Computed values

Within r2SCAN meta-GGA, cubic Sc3InO (Pm-3m) is found to have a unit-cell volume (5 atoms) of 87.72 Å³.
Within vdW-DF-cx, hexagonal CaPtAl (P-62m) is found to have a unit-cell volume of 175.0 Å³, a number of formula units Z of 3 and a volume per atom of 19.45 Å³.
NiAs-type PtSb (P63/mmc) was studied in DFT (PBEsol), where its unit-cell volume equals 82.25 Å³ and its number of formula units Z equals 2.
tetragonal WTi3 (P4/mmm) was studied in r2SCAN meta-GGA, where its unit-cell volume equals 66.82 Å³, its number of formula units Z equals 1 and its volume per atom equals 16.70 Å³.
Within HSE06 hybrid DFT, tetragonal MoAs (P4/nmm) is found to have a unit-cell volume of 60.88 Å³, a number of formula units Z of 2 and a volume per atom of 15.22 Å³.
cubic LiAlC4N4 (P-43m) was studied in HSE06 hybrid DFT, where its unit-cell volume (10 atoms) equals 209.6 Å³.
La2SbF2Cl (P4mm) was studied in r2SCAN meta-GGA, where its unit-cell volume equals 133.4 Å³, its number of atoms in the cell equals 6 and its volume per atom equals 22.23 Å³.
Within r2SCAN+rVV10, orthorhombic RbLiPbO3 (Cmcm) is found to have a unit-cell volume (Z = 4) of 370.3 Å³.